r2SCAN run on rhombohedral K2NaGa3F12 (R-3m) finished: formation energy relative to the convex hull = 28 meV/atom, cohesive energy (E_coh) = 4.20 eV per atom, theoretical density = 3.39 g cm⁻³
r2SCAN run on tetragonal Rb2CuAuF6 (I4/mmm) finished: formation energy relative to the convex hull = 54 meV/atom, cohesive energy (E_coh) = 3.52 eV per atom, theoretical density = 5.61 g cm⁻³, spin-orbit-corrected formation energy per atom = -2.116 eV per atom
r²SCAN+U run on monoclinic Ca3MnO4 (C2/m) finished: formation energy relative to the convex hull = 20 meV/atom, theoretical density = 3.81 g cm⁻³
r2SCAN run on YCuSnS3 (Ama2) finished: formation energy relative to the convex hull = 28 meV/atom, cohesive energy (E_coh) = 4.56 eV per atom, theoretical density = 4.61 g cm⁻³, spin-orbit-corrected formation energy per atom = -1.204 eV per atom
r2SCAN run on tetragonal Cs2KGa9 (I-4m2) finished: formation energy relative to the convex hull = 0.0 meV/atom, cohesive energy (E_coh) = 2.54 eV per atom, theoretical density = 5.11 g cm⁻³
r²SCAN+rVV10 run on triclinic HgAuI3 (P-1) finished: formation energy relative to the convex hull = 47 meV/atom, cohesive energy (E_coh) = 1.95 eV per atom, theoretical density = 7.03 g cm⁻³, spin-orbit-corrected formation energy per atom = -0.145 eV per atom
r²SCAN+U+rVV10 run on monoclinic Rb2GaTiBr6 (P21/c) finished: formation energy relative to the convex hull = 56 meV/atom, theoretical density = 3.93 g cm⁻³
r2SCAN run on CsTl5O8 (C2/m) finished: formation energy relative to the convex hull = 35 meV/atom, cohesive energy (E_coh) = 3.26 eV per atom, theoretical density = 9.18 g cm⁻³, spin-orbit-corrected formation energy per atom = -0.816 eV per atom
r²SCAN+U+rVV10 run on MnCl2·2H2O (C2/m) finished: formation energy relative to the convex hull = 0.0 meV/atom, theoretical density = 2.36 g cm⁻³ [experimental value: density 2.272 g/cm³ (pycnometry)]
r2SCAN run on orthorhombic LaCrOS2 (Pnma) finished: formation energy relative to the convex hull = 0.0 meV/atom, cohesive energy (E_coh) = 5.52 eV per atom, theoretical density = 5.09 g cm⁻³
r2SCAN run on triclinic ordered Hf0.875Ti0.125O2 (P-1) finished: formation energy relative to the convex hull = 16 meV/atom, cohesive energy (E_coh) = 7.67 eV per atom, theoretical density = 9.49 g cm⁻³, spin-orbit-corrected formation energy per atom = -3.722 eV per atom, cohesive energy including spin-orbit coupling = 7.57 eV per atom
r²SCAN+rVV10 run on triclinic LiAu(IO3)4 (P-1) finished: formation energy relative to the convex hull = 0.0 meV/atom, cohesive energy (E_coh) = 3.01 eV per atom, theoretical density = 5.66 g cm⁻³, spin-orbit-corrected formation energy per atom = -0.477 eV per atom
r²SCAN+U run on monoclinic In2PuCl6 (P21/c) finished: formation energy relative to the convex hull = 147 meV/atom, theoretical density = 3.84 g cm⁻³
r²SCAN+rVV10 run on monoclinic PbCe2Br8 (C2/m) finished: formation energy relative to the convex hull = 39 meV/atom, cohesive energy (E_coh) = 3.99 eV per atom, theoretical density = 5.26 g cm⁻³, spin-orbit-corrected formation energy per atom = -1.808 eV per atom
r²SCAN+rVV10 run on monoclinic CuInHfTe3 (P21/m) finished: formation energy relative to the convex hull = 76 meV/atom, cohesive energy (E_coh) = 4.06 eV per atom, theoretical density = 7.30 g cm⁻³, spin-orbit-corrected formation energy per atom = -0.551 eV per atom
r²SCAN+rVV10 run on monoclinic CsNaMgTe2 (C2/m) finished: formation energy relative to the convex hull = 30 meV/atom, cohesive energy (E_coh) = 2.92 eV per atom, theoretical density = 3.84 g cm⁻³, spin-orbit-corrected formation energy per atom = -1.170 eV per atom
r²SCAN+rVV10 run on orthorhombic K2MnS2 (Ibam) finished: formation energy relative to the convex hull = 0.0 meV/atom, cohesive energy (E_coh) = 3.64 eV per atom, theoretical density = 2.51 g cm⁻³
r2SCAN run on monoclinic KAl5S8 (C2/m) finished: formation energy relative to the convex hull = 43 meV/atom, cohesive energy (E_coh) = 4.33 eV per atom, theoretical density = 2.71 g cm⁻³
r²SCAN+rVV10 run on Rb3NaSe2 (Ibam) finished: formation energy relative to the convex hull = 41 meV/atom, cohesive energy (E_coh) = 2.75 eV per atom, theoretical density = 3.39 g cm⁻³
r²SCAN+rVV10 run on monoclinic Cs2ZrCl8 (C2/m) finished: formation energy relative to the convex hull = 50 meV/atom, cohesive energy (E_coh) = 3.59 eV per atom, theoretical density = 2.95 g cm⁻³
r²SCAN+U run on monoclinic LiFeWO4Cl (P21/m) finished: formation energy relative to the convex hull = 26 meV/atom, theoretical density = 4.62 g cm⁻³
r2SCAN run on MgMn2S4 (P2/m) finished: formation energy relative to the convex hull = 77 meV/atom, cohesive energy (E_coh) = 3.91 eV per atom, theoretical density = 3.34 g cm⁻³
r²SCAN+rVV10 run on C20H12N4S2Se2 (P21/c) finished: formation energy relative to the convex hull = 264 meV/atom, cohesive energy (E_coh) = 5.22 eV per atom, theoretical density = 1.98 g cm⁻³
r²SCAN+rVV10 run on monoclinic Rb3YSb2Se6 (C2/m) finished: formation energy relative to the convex hull = 27 meV/atom, cohesive energy (E_coh) = 3.59 eV per atom, theoretical density = 4.84 g cm⁻³, spin-orbit-corrected formation energy per atom = -1.194 eV per atom
r2SCAN run on MnPdS4 (Imma) finished: formation energy relative to the convex hull = 65 meV/atom, cohesive energy (E_coh) = 3.69 eV per atom, theoretical density = 4.13 g cm⁻³
r2SCAN run on orthorhombic Ca4Bi6O13 (Amm2) finished: formation energy relative to the convex hull = 4 meV/atom, cohesive energy (E_coh) = 4.55 eV per atom, theoretical density = 7.19 g cm⁻³, spin-orbit-corrected formation energy per atom = -1.885 eV per atom
r2SCAN run on Sr6ZnNb2O12 (C2/m) finished: formation energy relative to the convex hull = 0.0 meV/atom, cohesive energy (E_coh) = 5.82 eV per atom, theoretical density = 5.32 g cm⁻³
r2SCAN run on monoclinic PbAs2O4 (P21/c) finished: formation energy relative to the convex hull = 0.0 meV/atom, cohesive energy (E_coh) = 4.19 eV per atom, theoretical density = 5.73 g cm⁻³, spin-orbit-corrected formation energy per atom = -1.297 eV per atom [experimental value: PbAs2O4 (phase not stated): density 5.85 g/cm³ (298 K)]
r2SCAN run on Cu2C3N3H3I2 (Cmc21) finished: formation energy relative to the convex hull = 179 meV/atom, cohesive energy (E_coh) = 4.23 eV per atom, theoretical density = 3.69 g cm⁻³, spin-orbit-corrected formation energy per atom = -0.027 eV per atom
r²SCAN+U run on tetragonal BaLa2Cr2O7 (I4/mmm) finished: formation energy relative to the convex hull = 0.0 meV/atom, theoretical density = 6.66 g cm⁻³
r2SCAN run on Gd2Ge2O7 (P41212) finished: formation energy relative to the convex hull = 0.0 meV/atom, cohesive energy (E_coh) = 6.03 eV per atom, theoretical density = 6.38 g cm⁻³ [experimental value: Gd2Ge2O7 (phase not stated): density 6.7 g/cm³]
r2SCAN run on orthorhombic Ca2C3 (Fdd2) finished: formation energy relative to the convex hull = 143 meV/atom, cohesive energy (E_coh) = 5.54 eV per atom, theoretical density = 2.40 g cm⁻³